DFT results

[HSE06 + SOC] CuAl(SO4)2 in C2/m, #12, free carriers (electrons): Seebeck coefficient at 600 K (doping 1e+18 per cm³) = -520 μV/K, Seebeck coefficient at 600 K (doping 1e+19 per cm³) = -324 μV/K, Seebeck coefficient at 600 K (doping 1e+20 per cm³) = -144 μV/K
[r2SCAN+rVV10] Ge3AsTe6 in P21/m: elastic constant (C11) = 42.7 GPa, elastic constant (C12) = 28.6 GPa, elastic constant (C13) = 19.4 GPa, elastic constant (C22) = 72.6 GPa, elastic constant (C23) = 16.4 GPa, elastic constant (C33) = 31.4 GPa
[r2SCAN+U] CoMnCrO4 in P4_122, #91: gap slope with pressure = -2.4 meV/GPa, calculated gap slope with log volume = 0.43 eV, calculated least direct gap slope with log volume = 0.44 eV, log moment slope with log volume = 0.25, hydrostatic bulk modulus = 183 GPa
[r2SCAN] Ra3Bi2MgO9 in P-3m1, #164: electrons per atom (filled shells, Bi 6s) = 1.0, band centre from the Fermi level (filled shells, Bi 6s) = -8.61 eV, electrons per atom (filled shells, Bi 6p) = 1.1, band centre from the Fermi level (filled shells, Bi 6p) = -3.76 eV, electrons per atom (filled shells, O 2p) = 5.2, band centre from the Fermi level (filled shells, O 2p) = -1.47 eV
[r2SCAN] La2Zn4In3Ga in P-4m2, #115: resistivity times mean free path along worst axis = 22.9 ×10⁻¹⁶ Ω m²
[HSE06] YSc2N3 in P-3m1, #164, Mg_Sc: transition level above valence band (0/-1) = 0.00 eV, transition level below conduction band (0/-1) = 0.91 eV
[HSE06] Ba2Mg(BO3)2 in R-3m, #166, v_Ba (remark: further charges may be stable): transition level above valence band (-1/-2) = 0.74 eV, transition level below conduction band (-1/-2) = 5.87 eV
[r2SCAN+U] Fe2P2O7 in P-1, #2: lowest optical vibration = 69 cm⁻¹
[r2SCAN] CaBi2O6 in P-31m: electronic permittivity = 4.28, ionic permittivity = 6.94, refractive index = 2.07, birefringence = 0.312, reflectance below the gap = 0.121, electronic polarisability = 16.5 Å³ per formula unit
[r2SCAN] PdO2 in R-3m, #166: net moment = 0.00 μB/atom
[r2SCAN] GaAlSb2 in P-4m2, #115: powder d = 135 pm/V, largest d with pump and harmonic polarised alike = 185 pm/V, Miller ratio = 0.092 pm/V
[r2SCAN] Pd2AuBi2 in Immm: states at the Fermi level per eV per atom of its element (Pd 4d) = 0.24, states at the Fermi level per eV per atom of its element (Au 5d) = 0.10, states at the Fermi level per eV per atom of its element (Bi 6s) = 0.039, states at the Fermi level per eV per atom of its element (Bi 6p) = 0.52
[optB86b-vdW] CeS in Fm-3m, #225: energy of formation = -2.12 eV/atom; vs measured: formation enthalpy -459.4 kJ/mol (298 K)
[r2SCAN+rVV10] La3SbAs2 in Immm: elastic constant (C11) = 117 GPa, elastic constant (C12) = 21.1 GPa, elastic constant (C13) = 60.2 GPa, elastic constant (C22) = 154 GPa, elastic constant (C23) = 20.6 GPa, elastic constant (C33) = 119 GPa
[r2SCAN+rVV10 with HSE06 band edges] perovskite KTaO3 (100)/double perovskite Ca3WO6 (001) heterointerface: valence offset (film less substrate) = 1.62 eV, conduction offset (film less substrate) = 0.431 eV
[HSE06 + SOC] β-CaAlF5, free carriers (electrons): Seebeck coefficient at 300 K (doping 1e+18 per cm³) = -420 μV/K, Seebeck coefficient at 300 K (doping 1e+19 per cm³) = -228 μV/K, Seebeck coefficient at 300 K (doping 1e+20 per cm³) = -75 μV/K